Simulation summary

formula & symmetry & theory & result \\
\hline
O3 Si1 V1 & C2/c & r2SCAN+U shifted to the HSE06 gap & index of refraction along a at a wavelength of 589 nm 1.80; n$_b$(589 nm) 1.85; refractive index at 589 nm normal to the ab plane 1.89 \\
C$_{16}$H$_{28}$Cl$_2$N$_4$NiO$_8$ & P-1 & r2SCAN+rVV10 shifted to the HSE06 gap & refractive index at 589 nm for light polarized at 33° to a 1.54; index of refraction at 589 nm along a principal axis tilted 37° from b 1.65; index of refraction at 589 nm for light polarized 45° from the c-axis 1.70 \\
Cl6 Rb1 Sn1 V1 & P312 & r2SCAN+U+rVV10 shifted to the HSE06 gap & real part of the refractive index at 589 nm with the electric field perpendicular to c 1.15; index of refraction for c-polarized light (589 nm) 1.81 \\
Cl4 I2 K2 Zr1 & I4/mmm & r2SCAN+rVV10 shifted to the HSE06 gap & real part of the refractive index at 589 nm with the electric field perpendicular to c 1.93; index of refraction for c-polarized light (589 nm) 2.04 \\
Ba1 H8 Mg2 Os1 & P4$_2$/mmc & r2SCAN shifted to the HSE06 gap & real part of the refractive index at 589 nm with the electric field perpendicular to c 2.08; index of refraction for c-polarized light (589 nm) 2.13 \\
SbOF & P21/m & r2SCAN+rVV10 shifted to the HSE06 gap & refractive index at 589 nm for light polarized at 13° to a 1.88; index of refraction at 589 nm for light polarized 14° from the c-axis 1.95; n$_b$(589 nm) 2.14 \\
Cs2 Pd3 Se6 U1 & Fmmm & r2SCAN+rVV10 shifted to the HSE06 gap & index of refraction along a at a wavelength of 589 nm 2.98; n$_b$(589 nm) 2.71; index of refraction for c-polarized light (589 nm) 2.87 \\
Cd2 K2 Se1 Te2 & C2/m & r2SCAN+rVV10 shifted to the HSE06 gap & index of refraction at 589 nm for light polarized 15° from the c-axis 2.53; n$_b$(589 nm) 2.71; refractive index at 589 nm for light polarized at 17° to a 2.71 \\